Simulation summary

- Mn5CrO12 (C2/m, monoclinic): r2SCAN+U+rVV10 mass-specific isochoric heat capacity at 298 K 0.593 J g⁻¹ K⁻¹
- amorphous Al58Sr28Si14 oxynitride with 47% N: r2SCAN+rVV10 (remark: a learned potential made the glass) density 3.536 g/cm^3, Young modulus 125.500 GPa, cation coordination number (mean) 4.749, mean bond length 2.132 Å, energy of formation from the elements -2.271 eV atom⁻¹
- helvite (Be3Mn4Si3O12S): r2SCAN+U vibrational free energy at 50 K 89 meV/atom, vibrational free energy at 100 K 88 meV/atom, vibrational free energy at 200 K 81 meV/atom, vibrational free energy at 298 K 68 meV/atom, vibrational free energy at 600 K -3 meV/atom, vibrational free energy at 1000 K -149 meV/atom
- Ti5Si4(110) surface (P4_12_12, tetragonal), top layer Ti5Si4, then 2 Si: r2SCAN meta-GGA surface energy γ 2.04 J/m²
- Ba3Zn6Si4TeO20 (C2/m, monoclinic): r2SCAN meta-GGA energy above hull (E_hull) 0.0 meV/atom, cohesive energy (E_coh) 5.18 eV atom⁻¹, density 5.03 g/cm^3, DFT+SOC formation energy -2.448 eV atom⁻¹ [experimental value: Ba3Zn6Si4TeO20 (monoclinic): density = 5.025 g/cm³ (X-ray)]
- Sb3Se2 (R-3m, rhombohedral), -2.4% biaxial strain in the (0001) plane: HSE06 hybrid DFT frequency of the lowest Γ-point optical mode (negative values denote imaginary frequencies) 32.12 cm⁻¹
- Tl4IBr3 (Cmmm): r2SCAN+rVV10 energy spacing of the two uppermost valence bands 0.06 eV
- weissbergite (TlSbS2): r2SCAN+rVV10 calculated smallest valence-to-conduction band separation at the same k-point 1.52 eV, calculated E_gap with SO coupling 1.45 eV [experimental value: smallest direct gap = 1.69 eV (300 K, reflectivity), band gap = 1.42 eV (thermal gap, conductivity vs temperature)]
- SrNi2V2O8 (R-3, rhombohedral): r2SCAN+U mean Bader charge on strontium atoms 1.70 e, mean Bader charge on nickel atoms 1.39 e, mean Bader charge on vanadium atoms 2.24 e, mean Bader charge on oxygen atoms -1.12 e
- ScFeBC (P4/nmm, tetragonal): r2SCAN meta-GGA saturation magnetisation μ_0M_s 0.53 T, spin polarisation at the Fermi level -38 %
- Cu2O(110) surface (Cmcm, orthorhombic), top layer Cu, then O, from the bulk band edges: HSE06 hybrid DFT surface electron affinity 4.69 eV [experimental value: Cu2O (cuprite, Pn-3m): surface electron affinity = 3.3 eV (approximate)]
- Li3AgCl4 (R3m, rhombohedral), +1% biaxial strain in the (0001) plane: r2SCAN meta-GGA E(ε) − E(0) 0.491 meV/atom, average of the two in-plane principal stresses (tension taken as positive) 0.357 GPa